Within r²SCAN, Ga2V3Hf3B (P-62m) is found to have a shear modulus of 104 GPa and a Young's modulus of 255 GPa.
Ir6Er2B (Cm) was studied in GGA-PBE, where its shear modulus equals 79 GPa and its Young's modulus equals 211 GPa.
Within r²SCAN, NiCoW2Si2 (C2/m) is found to have a shear modulus of 169 GPa and a Young's modulus of 424 GPa.
Within r²SCAN, NiPdTe (Pnma) is found to have a shear modulus of 41 GPa and a Young's modulus of 111 GPa.
Within r²SCAN, In5LiNa (P4/mmm) is found to have a shear modulus of 15 GPa and a Young's modulus of 39 GPa.
Within r2SCAN+rVV10, Bi2Ag3Cs3 (R-3m) is found to have a shear modulus of 7 GPa and a Young's modulus of 20 GPa.
Within r²SCAN, BaY2NiO5 (P4/mbm) is found to have a shear modulus of 83 GPa and a Young's modulus of 211 GPa.
Within r²SCAN, Au2Gd (Imma) is found to have a shear modulus of 16 GPa and a Young's modulus of 47 GPa.
Sn2Cu2VTi (P63/mmc) was studied in r²SCAN, where its shear modulus equals 60 GPa and its Young's modulus equals 154 GPa.
EuTlS2 (R-3m) was studied in r²SCAN, where its shear modulus equals 22 GPa and its Young's modulus equals 56 GPa.
Ta3Os (Pm-3n) was studied in r²SCAN, where its shear modulus equals 118 GPa and its Young's modulus equals 307 GPa.
Pb2LiRb3O6 (C2/m) was studied in r2SCAN+rVV10, where its shear modulus equals 37 GPa and its Young's modulus equals 96 GPa.
Within r²SCAN, V2PtN (P63/mmc) is found to have a shear modulus of 116 GPa and a Young's modulus of 299 GPa.
Cd2Y (P-3m1) was studied in r²SCAN, where its shear modulus equals 17 GPa and its Young's modulus equals 46 GPa.
Within r²SCAN, Zr3Te (I-4) is found to have a shear modulus of 42 GPa and a Young's modulus of 113 GPa.
UAs2 (P4/nmm) was studied in r²SCAN, where its shear modulus equals 54 GPa.
Ni2ErB2 (C2/c) was studied in GGA-PBE, where its shear modulus equals 68.4 GPa and its Young's modulus equals 180 GPa.
TiNbAlB6 (P-6m2) was studied in r²SCAN, where its shear modulus equals 217 GPa and its Young's modulus equals 507 GPa.
Within r²SCAN, ScCuS2 (P3m1) is found to have a shear modulus of 41 GPa and a Young's modulus of 107 GPa.
Tl2AgSbSe4 (R3m) was studied in r2SCAN+rVV10, where its shear modulus equals 20 GPa and its Young's modulus equals 53 GPa.
Within r²SCAN, BeFeB (P4/nmm) is found to have a shear modulus of 175 GPa and a Young's modulus of 414 GPa.
Al3PtSr (I4mm) was studied in r²SCAN, where its shear modulus equals 41 GPa and its Young's modulus equals 105 GPa.
Al3BC (P63/mmc) was studied in r²SCAN, where its shear modulus equals 141.3 GPa and its Young's modulus equals 324 GPa.
Within r2SCAN+rVV10, AuTlTe2 (P4/mbm) is found to have a shear modulus of 10 GPa and a Young's modulus of 27 GPa.
NaKTe2 (Pmma) was studied in r2SCAN+rVV10, where its shear modulus equals 7 GPa and its Young's modulus equals 18 GPa.
Within r2SCAN+U, VAl3O6 (C2) is found to have a shear modulus of 144 GPa and a Young's modulus of 362 GPa.
Within r²SCAN, ScAsO4 (I41/a) (NM calculation) is found to have a shear modulus of 82 GPa and a Young's modulus of 213 GPa.
Within r²SCAN, NbULiO6 (P21/c) is found to have a shear modulus of 55 GPa and a Young's modulus of 140 GPa.
Within r2SCAN+rVV10, P8Cl (C2/m) is found to have a shear modulus of 19 GPa and a Young's modulus of 47 GPa.
Within GGA-PBE, AlB2-type GdB2 is found to have a shear modulus of 127.9 GPa and a Young's modulus of 297 GPa.
Nb2La3N6 (I4/mmm) was studied in GGA-PBE, where its shear modulus equals 78 GPa and its Young's modulus equals 200 GPa.
HfCoGe (Pnma) was studied in r²SCAN, where its shear modulus equals 78 GPa.